Task: estimate the r2SCAN result for HoNi5Si2 [Immm].
Answer: unit cell volume (Z = 2) 207.7 Å³